First-principles data

With r2SCAN, we obtain for the TaW2Mo (010) surface (Imm2) (slab thickness = 6.7 Å) a specific surface energy of 3.36 J m-2.

Calculations on the (301) surface of Na2BeSiO4 (I-4) with r2SCAN yield a specific surface energy of 0.93 J m-2.

With r2SCAN, we obtain for the (0001) surface of RbAc6P5Te2 (P63/mmc) a specific surface energy of 0.41 J m-2.

Calculations on the Heusler LuNi2Sn (110) surface (Fm-3m) (top layer LuNi2Sn, then LuNi2Sn) with r2SCAN yield a specific surface energy of 1.27 J m-2.

Calculations on the (11-20) surface of ZnAlPS (R3m) (ending in ZnAlPS over ZnAlPS) with r2SCAN yield a specific surface energy of 0.79 J m-2.

Calculations on the rhombohedral silver antimony telluride (10-11) surface (top layer a half-occupied layer of Ag, then Te) with r²SCAN+rVV10 yield a specific surface energy of 0.48 J m-2.

Calculations on the TiTa6Nb2 (11-20) surface (P-3m1) (slab thickness = 4.6 Å) with HSE06 (remark: doubtful: it includes the strain energy of another functional's geometry) yield a specific surface energy of 2.49 J m-2.

With r2SCAN, we obtain for the Hf5Ru3 (103) surface (P4/mmm) a specific surface energy of 2.27 J m-2.

With r2SCAN, we obtain for the ScPdAs (110) surface (F-43m) a specific surface energy of 1.44 J m-2.

Calculations on the (0001) surface of ZrNbGa (P63/mmc) with r²SCAN+rVV10 yield a specific surface energy of 2.40 J m-2.

With r2SCAN, we obtain for the NdMg4Ga2 (010) surface (Cmmm) a specific surface energy of 0.85 J m-2.

Calculations on the La15AgO24 (101) surface (I4/m) with r2SCAN (remark: may be polar) yield a specific surface energy of 1.06 J m-2.